Simulation summary

Formula; Space group; Functional; Remark; Result
Sn4SI6; C2/m; r2SCAN+rVV10; -; "pressure coefficient of the band gap dE_g/dP -48.0 meV/GPa; theoretical volume deformation potential of the band gap aV 0.97 eV; theoretical dE_g^dir/d ln V 2.02 eV; bulk modulus (K) 20.1 GPa"
Cs4Th2(P2S6)3; P-1; r2SCAN+rVV10; -; "pressure coefficient of the band gap dE_g/dP 25.1 meV/GPa; theoretical volume deformation potential of the band gap aV -0.48 eV; theoretical dE_g^dir/d ln V -0.19 eV; bulk modulus (K) 19.0 GPa"
K2MnCl6; Fm-3m; r2SCAN+U; -; "pressure coefficient of the band gap dE_g/dP -55.3 meV/GPa; theoretical volume deformation potential of the band gap aV 0.96 eV; theoretical dE_g^dir/d ln V 0.79 eV; fractional change in magnetic moment per fractional change in volume 0.17; bulk modulus (K) 17.4 GPa"
PdTeO3; P21/m; r2SCAN+rVV10; -; "pressure coefficient of the band gap dE_g/dP -123 meV/GPa; theoretical volume deformation potential of the band gap aV 4.90 eV; theoretical dE_g^dir/d ln V 3.90 eV; bulk modulus (K) 39.8 GPa"
BaV13O18; P1; r2SCAN+U; -; "pressure coefficient of the band gap dE_g/dP 2.1 meV/GPa; theoretical volume deformation potential of the band gap aV -0.33 eV; theoretical dE_g^dir/d ln V -0.35 eV; fractional change in magnetic moment per fractional change in volume 0.36; bulk modulus (K) 155 GPa"
BiMg2RhO6; R3; r2SCAN; -; "pressure coefficient of the band gap dE_g/dP 16.1 meV/GPa; theoretical volume deformation potential of the band gap aV -2.58 eV; theoretical dE_g^dir/d ln V -2.44 eV; bulk modulus (K) 160 GPa"
C11H10Cu2I2N2S; P-1; r2SCAN+rVV10; -; "pressure coefficient of the band gap dE_g/dP -11.3 meV/GPa; theoretical volume deformation potential of the band gap aV 0.17 eV; theoretical dE_g^dir/d ln V 0.12 eV; bulk modulus (K) 15.3 GPa"
YAgF4; P4/mmm; r2SCAN; -; "pressure coefficient of the band gap dE_g/dP -1.0 meV/GPa; theoretical volume deformation potential of the band gap aV 0.09 eV; theoretical dE_g^dir/d ln V 0.21 eV; bulk modulus (K) 87.0 GPa"
C13H14ClN5; P-1; r2SCAN+rVV10; -; "pressure coefficient of the band gap dE_g/dP -135 meV/GPa; theoretical volume deformation potential of the band gap aV 1.58 eV; theoretical dE_g^dir/d ln V 1.58 eV; bulk modulus (K) 11.7 GPa"
Ba2H3I; P-3m1; r2SCAN; -; "pressure coefficient of the band gap dE_g/dP -23.0 meV/GPa; theoretical volume deformation potential of the band gap aV 0.67 eV; theoretical dE_g^dir/d ln V -0.42 eV; bulk modulus (K) 29.2 GPa"
KDy2Cl7; P21/c; r2SCAN+rVV10; 4f levels left out; "pressure coefficient of the band gap dE_g/dP -55.7 meV/GPa; theoretical volume deformation potential of the band gap aV 0.91 eV; theoretical dE_g^dir/d ln V 0.91 eV; bulk modulus (K) 16.4 GPa"
ZnIn2TeS3; P1; r2SCAN+rVV10; -; "pressure coefficient of the band gap dE_g/dP 24.1 meV/GPa; theoretical volume deformation potential of the band gap aV -0.94 eV; theoretical dE_g^dir/d ln V -0.94 eV; bulk modulus (K) 38.9 GPa"
empressite (AgTe); -; r2SCAN+rVV10; -; "pressure coefficient of the band gap dE_g/dP -19.0 meV/GPa; theoretical volume deformation potential of the band gap aV 0.70 eV; theoretical dE_g^dir/d ln V -0.36 eV; bulk modulus (K) 37.1 GPa"